DFT (r2SCAN) predicts that Cu2MgO12Si4 (P-1) has an EFG tensor eigenvalue V_zz for Cu of -17.9 ×10²¹ V/m², a Cu-site field-gradient asymmetry parameter of 0.04, an absolute value of the nuclear quadrupole coupling constant of copper of 95.0 MHz, a maximum copper nuclear quadrupole resonance (NQR) frequency of 47.5 MHz, an EFG tensor eigenvalue V_zz for Mg of -2.13 ×10²¹ V/m² and a Mg-site field-gradient asymmetry parameter of 0.95.
DFT (r2SCAN) gives Na6O6U (R-3) an EFG tensor eigenvalue V_zz for O of -1.21 ×10²¹ V/m², an O-site field-gradient asymmetry parameter of 0.95, an absolute value of the nuclear quadrupole coupling constant of oxygen of 0.752 MHz and a maximum oxygen nuclear quadrupole resonance (NQR) frequency of 0.201 MHz.
DFT (r2SCAN) predicts that CMgRuSc2 (P4/mmm) has an EFG tensor eigenvalue V_zz for Sc of -7.25 ×10²¹ V/m², a Sc-site field-gradient asymmetry parameter of 0.66, an absolute value of the nuclear quadrupole coupling constant of scandium of 38.6 MHz, a maximum scandium nuclear quadrupole resonance (NQR) frequency of 7.89 MHz, an EFG tensor eigenvalue V_zz for Mg of -0.74 ×10²¹ V/m² and a Mg-site field-gradient asymmetry parameter of 0.00.
r2SCAN+rVV10 gives Br2GdS2 (P-1) an EFG tensor eigenvalue V_zz for Gd of 4.96 ×10²¹ V/m², a Gd-site field-gradient asymmetry parameter of 0.84, an absolute value of the nuclear quadrupole coupling constant of gadolinium of 152 MHz and a maximum gadolinium nuclear quadrupole resonance (NQR) frequency of 84.5 MHz.
DFT (r2SCAN) gives PdRu2Sc3 (P4/mmm) an EFG tensor eigenvalue V_zz for Ru of 2.27 ×10²¹ V/m², a Ru-site field-gradient asymmetry parameter of 0.00, an absolute value of the nuclear quadrupole coupling constant of ruthenium of 25.2 MHz, a maximum ruthenium nuclear quadrupole resonance (NQR) frequency of 7.56 MHz, an EFG tensor eigenvalue V_zz for Pd of -6.04 ×10²¹ V/m² and a Pd-site field-gradient asymmetry parameter of 0.00.
r2SCAN+U gives AmCrO6Te (P-31c) an EFG tensor eigenvalue V_zz for O of 9.85 ×10²¹ V/m², an O-site field-gradient asymmetry parameter of 0.66, an absolute value of the nuclear quadrupole coupling constant of oxygen of 6.10 MHz and a maximum oxygen nuclear quadrupole resonance (NQR) frequency of 1.71 MHz.
r2SCAN+rVV10 gives MgRa2Sb2 (Ibam) an EFG tensor eigenvalue V_zz for Sb of -4.58 ×10²¹ V/m², a Sb-site field-gradient asymmetry parameter of 0.81, an absolute value of the nuclear quadrupole coupling constant of antimony of 60.1 MHz and a maximum antimony nuclear quadrupole resonance (NQR) frequency of 16.4 MHz.
DFT (r2SCAN) predicts that AgAsRhSr (P4/nmm) has an EFG tensor eigenvalue V_zz for Ag of 11.4 ×10²¹ V/m², an Ag-site field-gradient asymmetry parameter of 0.00, an EFG tensor eigenvalue V_zz for As of -5.33 ×10²¹ V/m², an As-site field-gradient asymmetry parameter of 0.00, an absolute value of the nuclear quadrupole coupling constant of arsenic of 40.1 MHz and a maximum arsenic nuclear quadrupole resonance (NQR) frequency of 20.0 MHz.
DFT (r2SCAN) predicts that B2CNPd2Y2 (P4mm) has an EFG tensor eigenvalue V_zz for C of -2.88 ×10²¹ V/m², a C-site field-gradient asymmetry parameter of 0.00, an EFG tensor eigenvalue V_zz for N of -2.98 ×10²¹ V/m², a N-site field-gradient asymmetry parameter of 0.00, an absolute value of the nuclear quadrupole coupling constant of nitrogen of 1.47 MHz and a maximum nitrogen nuclear quadrupole resonance (NQR) frequency of 1.11 MHz.
r2SCAN+rVV10 predicts that ZnIn2Te4 (I-42m) has an EFG tensor eigenvalue V_zz for Zn of 0.71 ×10²¹ V/m², a Zn-site field-gradient asymmetry parameter of 0.00, an absolute value of the nuclear quadrupole coupling constant of zinc of 2.10 MHz, a maximum zinc nuclear quadrupole resonance (NQR) frequency of 0.630 MHz, an EFG tensor eigenvalue V_zz for In of -1.45 ×10²¹ V/m² and an In-site field-gradient asymmetry parameter of 0.00.
DFT (r2SCAN) predicts that La5AgSi3 (P-62m) has an EFG tensor eigenvalue V_zz for Ag of -2.19 ×10²¹ V/m² and an Ag-site field-gradient asymmetry parameter of 0.00.
DFT (r2SCAN) predicts that Bi2FO5Ta (Pca21) has an EFG tensor eigenvalue V_zz for Ta of 18.6 ×10²¹ V/m², a Ta-site field-gradient asymmetry parameter of 0.24, an absolute value of the nuclear quadrupole coupling constant of tantalum of 1427 MHz, a maximum tantalum nuclear quadrupole resonance (NQR) frequency of 304 MHz, an EFG tensor eigenvalue V_zz for F of 2.22 ×10²¹ V/m² and a F-site field-gradient asymmetry parameter of 0.14.
r2SCAN+rVV10 predicts that KSe2Sm (R-3m) has an EFG tensor eigenvalue V_zz for K of -1.22 ×10²¹ V/m², a K-site field-gradient asymmetry parameter of 0.00, an absolute value of the nuclear quadrupole coupling constant of potassium of 1.78 MHz, a maximum potassium nuclear quadrupole resonance (NQR) frequency of 0.890 MHz, an EFG tensor eigenvalue V_zz for Se of 0.091 ×10²¹ V/m² and a Se-site field-gradient asymmetry parameter of 0.00.
r2SCAN+rVV10 predicts that C16H20Fe4MoN4O20 (I-42m) has an EFG tensor eigenvalue V_zz for Mo of -3.72 ×10²¹ V/m², a Mo-site field-gradient asymmetry parameter of 0.45, an absolute value of the nuclear quadrupole coupling constant of molybdenum of 1.98 MHz and a maximum molybdenum nuclear quadrupole resonance (NQR) frequency of 0.572 MHz.
DFT (r2SCAN) gives Na2Eu2Ti3O10 (I4/mmm) an EFG tensor eigenvalue V_zz for Na of -0.70 ×10²¹ V/m², a Na-site field-gradient asymmetry parameter of 0.00, an absolute value of the nuclear quadrupole coupling constant of sodium of 1.76 MHz and a maximum sodium nuclear quadrupole resonance (NQR) frequency of 0.882 MHz.
DFT (r2SCAN) gives RuOsP4 (P2/m) an EFG tensor eigenvalue V_zz for Ru of 17.9 ×10²¹ V/m², a Ru-site field-gradient asymmetry parameter of 0.80, an absolute value of the nuclear quadrupole coupling constant of ruthenium of 199 MHz and a maximum ruthenium nuclear quadrupole resonance (NQR) frequency of 54.3 MHz.
DFT (r2SCAN) gives B2Ir5Mn2Si (P4/mbm) an EFG tensor eigenvalue V_zz for Mn of 2.01 ×10²¹ V/m², a Mn-site field-gradient asymmetry parameter of 0.99, an absolute value of the nuclear quadrupole coupling constant of manganese of 16.0 MHz, a maximum manganese nuclear quadrupole resonance (NQR) frequency of 4.24 MHz, an EFG tensor eigenvalue V_zz for Si of 2.95 ×10²¹ V/m² and a Si-site field-gradient asymmetry parameter of 0.00.
DFT (r2SCAN) predicts that As2Pd6Si (P-62m) has an EFG tensor eigenvalue V_zz for Si of -1.02 ×10²¹ V/m², a Si-site field-gradient asymmetry parameter of 0.00, an EFG tensor eigenvalue V_zz for As of 5.30 ×10²¹ V/m², an As-site field-gradient asymmetry parameter of 0.00, an absolute value of the nuclear quadrupole coupling constant of arsenic of 39.8 MHz and a maximum arsenic nuclear quadrupole resonance (NQR) frequency of 19.9 MHz.
DFT (r2SCAN) predicts that SrHg2Sn2 (C2/m) has an EFG tensor eigenvalue V_zz for Sr of 1.84 ×10²¹ V/m², a Sr-site field-gradient asymmetry parameter of 0.09, an absolute value of the nuclear quadrupole coupling constant of strontium of 13.6 MHz and a maximum strontium nuclear quadrupole resonance (NQR) frequency of 2.26 MHz.
DFT (r2SCAN) gives Ca4PSi (P4/mmm) an EFG tensor eigenvalue V_zz for Ca of -1.06 ×10²¹ V/m², a Ca-site field-gradient asymmetry parameter of 0.73, an absolute value of the nuclear quadrupole coupling constant of calcium of 1.05 MHz, a maximum calcium nuclear quadrupole resonance (NQR) frequency of 0.212 MHz, an EFG tensor eigenvalue V_zz for Si of 0.48 ×10²¹ V/m² and a Si-site field-gradient asymmetry parameter of 0.00.
r2SCAN+rVV10 gives BF15O3Te3 (P63/m) an EFG tensor eigenvalue V_zz for B of 2.35 ×10²¹ V/m², a B-site field-gradient asymmetry parameter of 0.00, an absolute value of the nuclear quadrupole coupling constant of boron of 2.31 MHz, a maximum boron nuclear quadrupole resonance (NQR) frequency of 1.15 MHz, an EFG tensor eigenvalue V_zz for Te of -4.53 ×10²¹ V/m² and a Te-site field-gradient asymmetry parameter of 0.29.
DFT (r2SCAN) gives InMn4Pd5 (Pmmm) an EFG tensor eigenvalue V_zz for In of 0.66 ×10²¹ V/m², an In-site field-gradient asymmetry parameter of 0.59, an absolute value of the nuclear quadrupole coupling constant of indium of 12.4 MHz and a maximum indium nuclear quadrupole resonance (NQR) frequency of 2.01 MHz.
r2SCAN+U gives MgMn2NaO4 (P-1) an EFG tensor eigenvalue V_zz for Na of -0.71 ×10²¹ V/m², a Na-site field-gradient asymmetry parameter of 0.63, an absolute value of the nuclear quadrupole coupling constant of sodium of 1.78 MHz, a maximum sodium nuclear quadrupole resonance (NQR) frequency of 0.949 MHz, an EFG tensor eigenvalue V_zz for Mg of 1.33 ×10²¹ V/m² and a Mg-site field-gradient asymmetry parameter of 0.83.
DFT (r2SCAN) predicts that ordered In0.5Al0.5O (R-3m) has an EFG tensor eigenvalue V_zz for O of 1.53 ×10²¹ V/m², an O-site field-gradient asymmetry parameter of 0.00, an absolute value of the nuclear quadrupole coupling constant of oxygen of 0.944 MHz and a maximum oxygen nuclear quadrupole resonance (NQR) frequency of 0.283 MHz.
r2SCAN+U predicts that CsMo2O8V (P-3m1) has an EFG tensor eigenvalue V_zz for Cs of -3.19 ×10²¹ V/m², a Cs-site field-gradient asymmetry parameter of 0.01, an absolute value of the nuclear quadrupole coupling constant of cesium of 0.265 MHz, a maximum cesium nuclear quadrupole resonance (NQR) frequency of 0.057 MHz, an EFG tensor eigenvalue V_zz for V of 7.85 ×10²¹ V/m² and a V-site field-gradient asymmetry parameter of 0.08.
r2SCAN+rVV10 predicts that AsInTe3 (P21/m) has an EFG tensor eigenvalue V_zz for In of 1.37 ×10²¹ V/m², an absolute value of the nuclear quadrupole coupling constant of indium of 25.6 MHz, a maximum indium nuclear quadrupole resonance (NQR) frequency of 4.26 MHz, an EFG tensor eigenvalue V_zz for As of 3.13 ×10²¹ V/m² and an As-site field-gradient asymmetry parameter of 0.97.
r2SCAN+U gives RbNa2PuI6 (R3) an EFG tensor eigenvalue V_zz for Rb of 1.18 ×10²¹ V/m², a Rb-site field-gradient asymmetry parameter of 0.13, an absolute value of the nuclear quadrupole coupling constant of rubidium of 3.80 MHz and a maximum rubidium nuclear quadrupole resonance (NQR) frequency of 1.91 MHz.
r2SCAN+rVV10 gives Ag2KRb3Sb2 (Pm) an EFG tensor eigenvalue V_zz for K of -0.70 ×10²¹ V/m², a K-site field-gradient asymmetry parameter of 0.88, an absolute value of the nuclear quadrupole coupling constant of potassium of 1.02 MHz, a maximum potassium nuclear quadrupole resonance (NQR) frequency of 0.574 MHz, an EFG tensor eigenvalue V_zz for Ag of -18.9 ×10²¹ V/m² and an Ag-site field-gradient asymmetry parameter of 0.10.
DFT (r2SCAN) predicts that IrNiRh4 (Cmc21) has an EFG tensor eigenvalue V_zz for Ni of 0.53 ×10²¹ V/m², an absolute value of the nuclear quadrupole coupling constant of nickel of 2.08 MHz and a maximum nickel nuclear quadrupole resonance (NQR) frequency of 1.13 MHz.
r2SCAN+rVV10 predicts that AlSe3Si (P-31m) has an EFG tensor eigenvalue V_zz for Se of 21.6 ×10²¹ V/m² and a Se-site field-gradient asymmetry parameter of 0.24.
r2SCAN+rVV10 predicts that RbAgHfTeSeS (P21/m) has an EFG tensor eigenvalue V_zz for Rb of 2.82 ×10²¹ V/m², a Rb-site field-gradient asymmetry parameter of 0.50, an absolute value of the nuclear quadrupole coupling constant of rubidium of 9.10 MHz, a maximum rubidium nuclear quadrupole resonance (NQR) frequency of 4.73 MHz, an EFG tensor eigenvalue V_zz for Ag of -0.60 ×10²¹ V/m² and an Ag-site field-gradient asymmetry parameter of 0.27.
DFT (r2SCAN) gives Ga5LaPt2 (Immm) an EFG tensor eigenvalue V_zz for La of 14.0 ×10²¹ V/m², a La-site field-gradient asymmetry parameter of 0.07, an absolute value of the nuclear quadrupole coupling constant of lanthanum of 69.6 MHz and a maximum lanthanum nuclear quadrupole resonance (NQR) frequency of 14.9 MHz.